Simulation summary

compound; system; functional; remark; change in electron barrier height upon doping [eV]
Pt2Si(001)/Si(001) interface with C substituted for Si; 1.69×10¹⁴ atoms/cm²; r²SCAN; "another sort of site lies lower; a lone dopant may differ; an idealized interface; this method failed its lab check"; 0.10
Al in place of Si at the interface of WSi2(110) on Si(111); 0.49×10¹⁴ per cm²; r²SCAN; "an idealized interface; this method failed its lab check"; 0.06
B in place of Si at the interface of CoSi2(111) on Si(111), type A; 0.65×10¹⁴ per cm²; r²SCAN; "another sort of site lies lower; a nearly equal site gives another shift; the Fermi level reaches a band edge; an idealized interface; this method failed its lab check"; 0.20